First-principles data

1. Li6SeBr2Cl2 (#12): HSE06 theoretical band gap 4.69 eV
2. KMg4As3 (#166), in the KMg4Sb3 lattice: PBEsol+D3 frequency of the lowest Γ-point optical mode (negative values denote imaginary frequencies) 62.59 cm-1
3. La2ScTe (#166): HSE06 bulk modulus K 40 GPa
4. La4Zn3Si5 (P-6m2): r2SCAN unscreened Drude plasma energy 2.90 eV, minimum principal-axis bare plasma energy ħω_p,min 1.78 eV, lowest plasmon energy ħω_pl 13.75 eV, solar absorptance of an opaque sample 48 %, daylight transmittance of a 10 nm film 27 %, hyperbolic window width 0.00 eV
5. Sn2PtSe6 (#162), nanosheet, 2L: r2SCAN+rVV10 theoretical band gap 1.48 eV
6. Si2(CN2)N2 (#41), titanium atom occupying a carbon lattice site (TiC), chemical potential limit: equilibrium with host decomposition phases: r2SCAN with HSE06 band edges defect formation energy at mid-gap 3.89 eV
7. Hf2NbGa (#63): PET-OMat-S (machine-learned potential) (remark: without LO-TO splitting) highest-frequency Γ mode without LO–TO splitting 186 cm-1
8. Nb9FeRu2 (#12): r2SCAN theoretical band gap 0.00 eV